First-principles data

Compound & Symmetry & Functional & Remark & Result \\
\hline
cubic SnPtCuAg & No. 216 & GGA-PBE & - & volume of the conventional unit cell (16 atoms) 269.3 Å³ \\
trigonal BiLa$_{2}$NaSeS & No. 156 & rev-vdW-DF2 & - & volume of the conventional unit cell 178.3 Å³; number of atoms in the cell 6; volume per atom 29.71 Å³ \\
MnNi & P-6m2 & LDA & not the ground state; doubtful & volume of the conventional unit cell (2 atoms) 19.97 Å³ \\
SmSCl & Pmmn & r²SCAN+rVV10 & - & volume of the conventional unit cell (6 atoms) 165.1 Å³ \\
trigonal Ni$_{2}$PtFe & No. 156 & RPBE & - & volume of the conventional unit cell (4 atoms) 52.02 Å³ \\
rhombohedral ordered Zn$_{1.5}$Cd$_{0.5}$Sn$_{0.5}$Si$_{0.5}$O$_{4}$ & No. 160 & vdW-DF2 & - & volume of the conventional unit cell (hexagonal axes) 520.2 Å³; number of atoms in the cell 42 \\
CuPdO2 & I41/amd & r²SCAN+U & - & volume of the conventional unit cell 373.8 Å³; number of atoms in the cell 32 \\
LuHf2B6 & R-3m & PET-OMAD-S (machine-learned potential) & - & volume of the conventional unit cell (hexagonal axes) 271.3 Å³; number of atoms in the cell 27; volume per atom 10.05 Å³ \\
tetragonal VF$_{5}$ & No. 85 & LDA & - & volume of the conventional unit cell (Z = 2) 141.1 Å³ \\
Si2SnGe & Cc & HSE & - & volume of the conventional unit cell 382.9 Å³; number of formula units Z 4; volume per atom 23.93 Å³ \\
rhombohedral CoRuVSi$_{3}$ & No. 160 & N12 & - & volume of the conventional unit cell (hexagonal axes, Z = 3) 247.1 Å³ \\
tetragonal TlHg$_{2}$LiSe$_{4}$ & No. 121 & GGA-PBEsol & - & volume of the conventional unit cell (16 atoms) 444.8 Å³; volume per atom 27.80 Å³ \\
rutile-type WO$_{2}$ & - & PET-OMAD-S (machine-learned potential) & - & volume of the conventional unit cell (6 atoms) 65.87 Å³ \\
La2Y2LuP5 & C2/m & r²SCAN & - & volume of the conventional unit cell (20 atoms) 491.7 Å³ \\
triclinic ordered Mo$_{0.5}$W$_{0.5}$F$_{5}$ & No. 2 & BEEF-vdW & - & volume of the conventional unit cell 183.6 Å³; number of atoms in the cell 12 \\
trigonal Mo$_{2}$Ge & No. 164 & HSE & - & volume of the conventional unit cell (3 atoms) 45.29 Å³; volume per atom 15.10 Å³ \\